## orthorhombic EuGa2Se4 [Cccm, #66]
r2SCAN+rVV10 results
formation energy: -1.2 eV/atom